Computed values

We ran HSE06+SOC on a GaN/AlN heterostructure on AlN(0001) (remark: this method failed a lab check: barrier for holes) and found that its band offset VBM(GaN) − VBM(AlN) is 0.894 eV. When the interface of AlN with GaN (wurtzite) is measured, the valence band offset is 0.6 eV (GaN's edge is the higher, film, GaN grown on AlN, c-plane sapphire substrate, XPS).